Al₃B₄DyO₁₂ (#155) was studied in r2SCAN+SOC, where its max. atomic spin moment ms equals 4.792 Bohr magnetons and its largest magnitude of the atomic orbital moment μL equals 0.764 Bohr magnetons.

Within DFT-PBEsol, a Mn-for-Mg substitution in wolframite-type magnesium tungsten oxide (#13) (site fraction 1/4) (remark: doubtful: differences from other cells or methods may come from unequal k-meshes, smearings or other settings) is found to have a max. atomic spin moment ms of 4.045 Bohr magnetons.